1. cubic MgO (100)/monoclinic AlNbO₄ (001): r2SCAN+rVV10 with HSE06 band edges valence offset (film less substrate) 0.436 eV, conduction offset (film less substrate) 2.01 eV
2. tetragonal AgInSe₂ (110)/cubic SrCl₂ (110): r2SCAN+rVV10 with HSE06 band edges valence offset (film less substrate) 2.61 eV, conduction offset (film less substrate) -3.16 eV
3. trigonal Se (10-10)/hexagonal GaN (10-10): r2SCAN+rVV10 with HSE06 band edges valence offset (film less substrate) 1.40 eV, conduction offset (film less substrate) -0.224 eV
4. cubic Si (100)/rhombohedral KNdTe₂ (0001), fit 3: r2SCAN+rVV10 with HSE06 band edges (remark: 4f levels left out) valence offset (film less substrate) 0.424 eV, conduction offset (film less substrate) -0.0496 eV